Computed values

Crystal, Space group, Method, Remark, Result
cubic WO3, -, PET-OMAD-S (machine-learned potential), -, cell volume (Z = 1) 55.13 Å³
rhombohedral Sb, #166, DFT-r2SCAN, -, "cell volume (hexagonal axes, 6 atoms) 189.9 Å³; volume per atom 31.66 Å³"
MnZnS2, #123, DFT (LDA), -, cell volume 59.54 Å³; number of atoms in the cell 4; volume per atom 14.88 Å³
CuZrF6, #2, SevenNet-l3i5 (machine-learned potential), -, cell volume 129.4 Å³; number of atoms in the cell 8; volume per atom 16.18 Å³
wurtzite CdO, #186, DFT-r2SCAN, -, cell volume 65.88 Å³; number of formula units Z 2
RbNaLi2S2, #99, PET-OMat-S (machine-learned potential), -, cell volume 134.1 Å³; number of formula units Z 1; volume per atom 22.35 Å³
Sc2AgGa3, P3m1, DFT-PBEsol, -, cell volume (Z = 1) 107.3 Å³
In5GaN5As, #156, DFT-r2SCAN, -, cell volume (12 atoms) 199.1 Å³
GeSb2Se2Te2, R-3m, DFT (LDA), -, cell volume (hexagonal axes) 548.0 Å³; number of atoms in the cell 21; volume per atom 26.10 Å³
RhAsTe, #198, DFT (LDA), -, cell volume (Z = 4) 227.8 Å³
Y4GeBi2Se, P2/m, r²SCAN+rVV10, -, cell volume (8 atoms) 222.3 Å³
TaCuAl10, #148, PET-OMat-S (machine-learned potential), -, cell volume (hexagonal axes) 580.2 Å³; number of atoms in the cell 36
K2Fe(PO4)2, #147, r²SCAN+U, -, cell volume (Z = 1) 194.3 Å³
Ba2LaNbO6, C2/m, DFT-HSE06, -, cell volume 321.0 Å³; number of atoms in the cell 20
CoV2O5, #15, r²SCAN+U, -, cell volume 386.2 Å³; number of formula units Z 4
CoAgNi6, P2/m, DFT-HSE06, doubtful: the cell isn't fully relaxed, cell volume (Z = 1) 98.15 Å³